{"compound": "tetragonal ZnPdSrAsSb", "space_group": "P4/nmm, no. 129", "method": "MS-B86bl", "conventional cell volume [Å³]": 224.4, "number of formula units Z": 2}
{"compound": "TaNb3", "space_group": "Fm-3m", "method": "GGA-PBEsol", "conventional cell volume [Å³]": 280.4, "number of atoms in the cell": 16, "volume per atom [Å³]": 17.52}
{"compound": "triclinic CdBa₄", "space_group": "P-1, no. 2", "method": "MACE-MPA-0 (machine-learned potential)", "conventional cell volume [Å³]": 263.1, "number of formula units Z": 1}
{"compound": "inverse trirutile WCr₂O₆", "space_group": "P4₂/mnm, no. 136", "method": "r²SCAN+U", "conventional cell volume [Å³]": 187.2, "number of atoms in the cell": 18}
{"compound": "orthorhombic HfCa₃O₅", "space_group": "Pbca, no. 61", "method": "r²SCAN", "conventional cell volume [Å³]": 969.1, "number of formula units Z": 8}
{"compound": "triclinic RuCu₂O₄", "space_group": "P-1, no. 2", "method": "r²SCAN", "conventional cell volume (28 atoms) [Å³]": 296.2}
{"compound": "orthorhombic In₂SiSe₄", "space_group": "I222, no. 23", "method": "r²SCAN+rVV10", "conventional cell volume (14 atoms) [Å³]": 402.8}
{"compound": "rhombohedral V₂WC₂", "space_group": "R-3m, no. 166", "method": "GGA-PBEsol", "conventional cell volume (hexagonal axes) [Å³]": 158.2, "number of formula units Z": 3}
{"compound": "triclinic Ir₃CoSb₄P₄", "space_group": "P1, no. 1", "method": "r²SCAN", "conventional cell volume (12 atoms) [Å³]": 217.6}
{"compound": "orthorhombic ZnCdO₂", "space_group": "Pmn2₁, no. 31", "method": "r²SCAN", "conventional cell volume [Å³]": 109.8, "number of formula units Z": 2}
{"compound": "hexagonal OsCrBa₂O₆", "space_group": "P6₃mc, no. 186", "method": "r²SCAN+U", "conventional cell volume [Å³]": 270.4, "number of atoms in the cell": 20}
{"compound": "Ag2CdGeSeTe3", "space_group": "Cm", "method": "GGA-PBEsol", "conventional cell volume [Å³]": 475.5, "number of atoms in the cell": 16, "volume per atom [Å³]": 29.72}
{"compound": "cubic Hf₆MgN₈", "space_group": "Fm-3m, no. 225", "method": "r²SCAN", "conventional cell volume [Å³]": 710.4, "number of atoms in the cell": 60, "volume per atom [Å³]": 11.84}
{"compound": "hexagonal WP", "space_group": "P6₃/mmc, no. 194", "method": "GGA-PBE", "conventional cell volume [Å³]": 71.81, "number of formula units Z": 2}
{"compound": "tetragonal MnCuCaGe₂", "space_group": "I-4m2, no. 119", "method": "r²SCAN", "conventional cell volume [Å³]": 181.6, "number of atoms in the cell": 10}
{"compound": "orthorhombic FeO", "space_group": "Immm, no. 71", "method": "r²SCAN+U", "conventional cell volume [Å³]": 40.84, "number of formula units Z": 2}
{"compound": "cubic AlNiCu₂", "space_group": "Fm-3m, no. 225", "method": "r²SCAN+rVV10", "conventional cell volume (16 atoms) [Å³]": 185.3}
{"compound": "monoclinic WZr₅N₆", "space_group": "C2/m, no. 12", "method": "MACE-MPA-0 (machine-learned potential)", "conventional cell volume [Å³]": 284.9, "number of atoms in the cell": 24}
{"compound": "monoclinic Sc₆AsP₂Sb₃", "space_group": "C2/m, no. 12", "method": "r²SCAN", "conventional cell volume (Z = 2) [Å³]": 532.7}
{"compound": "Ba3CaAu", "space_group": "Pm-3m", "method": "MACE-MPA-0 (machine-learned potential)", "conventional cell volume (5 atoms) [Å³]": 272.3, "volume per atom [Å³]": 54.46}
{"compound": "SrLaCdIn", "space_group": "F-43m", "method": "GGA-PBEsol", "conventional cell volume [Å³]": 486.7, "number of atoms in the cell": 16}
{"compound": "Pb2HfO4", "space_group": "P42/mbc", "method": "r²SCANh", "conventional cell volume (Z = 4) [Å³]": 502.9}
{"compound": "AlSiP", "space_group": "P3m1", "method": "WC", "conventional cell volume (Z = 2) [Å³]": 124.6}
{"compound": "orthorhombic Ti₂Mg₂BaO₇", "space_group": "Cmm2, no. 35", "method": "GGA-PBEsol", "conventional cell volume (48 atoms) [Å³]": 552.7}